Calculated properties

Q: What does HSE06 give for CuLi2Sb in F-43m?
A: The magnetic moment is 0.00 μB per formula unit.

Q: What does vdW-DF3-opt2 give for Zr4AsSBr4 in P-3m1?
A: The magnetic moment is 0.00 μB per formula unit.

Q: What does r²SCAN+rVV10 give for Se2Te2Y3 in C2/m?
A: The net moment is 0.00 μB/formula unit.

Q: What does r2SCAN give for Cd4Cu3InPd2 in R-3m?
A: The magnetic moment is 0.00 μB per formula unit.

Q: What does r2SCAN give for CoIrOs4Re2 in Amm2?
A: The magnetic moment per formula unit is 0.00 μB.

Q: What does LDA give for MoO4Zr in I4_1/amd?
A: The total spin moment is 2.00 μB/formula unit.

Q: What does LDA+U give for Mn6FeGaO2 in Fm-3m (remark: another spin order may be lower)?
A: The magnetic moment is 27.34 μB per formula unit.

Q: What does r²SCAN+rVV10 give for Cd3S2Se in I4/mmm?
A: The net moment per formula unit is 0.00 μB.

Task: estimate the r2SCAN result for ilmenite-type ZnSnO3 in R-3.
Answer: magnetic moment per formula unit 0.00 μB

Task: estimate the r²SCAN+rVV10 result for B2Cl2MgTe2 in P3m1.
Answer: total magnetic moment 0.00 μB per formula unit

Q: What does PBE give for CaSe2 in Pa-3?
A: The net magnetic moment is 0.00 μB per formula unit.

Q: What does r²SCAN+rVV10 give for Al5Co2IrNiRu in Amm2 (remark: another spin order may be lower)?
A: The magnetic moment is 0.65 μB per formula unit.

Q: What does r2SCAN give for AlFI2O6 in P4bm?
A: The magnetic moment is 0.00 μB per formula unit.

Q: What does r2SCAN give for BaN2Si in P4_12_12?
A: The M_tot per f.u. is 0.00 μ_B.

Task: estimate the LDA result for TiMnS4 in P21/c (remark: another spin order may be lower).
Answer: net magnetic moment 1.4 μB per formula unit

Q: What does r²SCAN+rVV10 give for Mn2MoN in P-6m2 (remark: another spin order may be lower)?
A: The total spin moment is 3.80 μB/formula unit.

Task: estimate the r2SCAN result for CIn2Zr6 in Fm-3m.
Answer: M_tot per f.u. 2.39 μ_B

Task: estimate the r2SCAN result for GeSc3Y in I4/mmm.
Answer: net magnetic moment 0.28 μB per formula unit

Q: What does r²SCAN+rVV10 give for HfRb2Se6U in Fm-3m?
A: The magnetic moment per formula unit is 0.00 μB.

Task: estimate the PBE result for NaMn7O7F in P3m1 (remark: not the ground state).
Answer: magnetic moment per formula unit 34.97 μB

Task: estimate the r2SCAN result for MoAs in P-6m2.
Answer: net moment per formula unit 0.00 μB

Q: What does r2SCAN give for Nb4C3N in Pm-3m?
A: The M_tot per f.u. is 0.00 μ_B.

Q: What does r2SCAN give for AlCo3Na2Ni2O12 in C2/m?
A: The net moment is 0.00 μB/formula unit.

Task: estimate the r2SCAN result for InNa5O4 in P-42m.
Answer: total magnetic moment 0.00 μB/formula unit